DFT results

At the r2SCAN level, Hf3Mo2Pd (#65) shows an interband ε2 (3 eV) of 15 and an interband ε2 (5 eV) of 11.

At the r2SCAN+rVV10 level, LaGeI (P-3m1) shows an interband ε2 (0.5 eV) of 23, an interband ε2 (0.75 eV) of 27, an interband ε2 (1 eV) of 8.9, an interband ε2 (1.25 eV) of 7.9, an interband ε2 (1.5 eV) of 6.2 and an interband ε2 (2 eV) of 7.6.

According to r2SCAN+rVV10, Ti2AsTe2 (#166) has an interband ε2 (3 eV) of 16 and an interband ε2 (5 eV) of 6.5.

At the r2SCAN level, MgCrIn5 (#123) shows an interband ε2 (3 eV) of 12 and an interband ε2 (5 eV) of 2.6.

At the r2SCAN level, La2ScRh4P3 (#115) shows an interband ε2 (0.5 eV) of 30, an interband ε2 (0.75 eV) of 26, an interband ε2 (1 eV) of 29, an interband ε2 (1.25 eV) of 21, an interband ε2 (1.5 eV) of 15 and an interband ε2 (2 eV) of 15.

According to r2SCAN, TaCu5Zn4 (#123) has an interband ε2 (3 eV) of 13 and an interband ε2 (5 eV) of 7.4.

At the r2SCAN level, SrPtIn (#189) shows an interband ε2 (0.5 eV) of 74, an interband ε2 (0.75 eV) of 51, an interband ε2 (1 eV) of 28, an interband ε2 (1.25 eV) of 19, an interband ε2 (1.5 eV) of 19 and an interband ε2 (2 eV) of 14.

At the r2SCAN level, Al3Si (#221) shows an interband ε2 (0.5 eV) of 99, an interband ε2 (0.75 eV) of 105, an interband ε2 (1 eV) of 48, an interband ε2 (1.25 eV) of 34, an interband ε2 (1.5 eV) of 34 and an interband ε2 (2 eV) of 35.